Computed values

1. trigonal HfMo₂S₈ (P3̄m1): rVV10 volume of the conventional unit cell 280.5 Å³, number of atoms in the cell 11
2. triclinic MnPdNi₄ (P1̄): SevenNet-l3i5 (machine-learned potential) volume of the conventional unit cell (6 atoms) 71.09 Å³, volume per atom 11.85 Å³
3. cubic MgTlCl₃ (Pm3̄m): AM05 volume of the conventional unit cell (Z = 1) 123.9 Å³
4. trigonal InCdBiBr₆ (P312): HSE06 volume of the conventional unit cell (Z = 1) 337.6 Å³
5. tetragonal RhCdAuZn₃ (I4/mmm): SOGGA volume of the conventional unit cell (Z = 4) 357.9 Å³
6. rhombohedral Li₄Co₃Cr₂O₁₀ (R3̄m): r²SCAN volume of the conventional unit cell (hexagonal axes, 57 atoms) 490.2 Å³
7. monoclinic Mg₂ZrS₃O (Cm): HSE12s volume of the conventional unit cell 297.2 Å³, number of formula units Z 2
8. rhombohedral Li₂GeTeO₆ (R3): PBE volume of the conventional unit cell (hexagonal axes, Z = 3) 294.0 Å³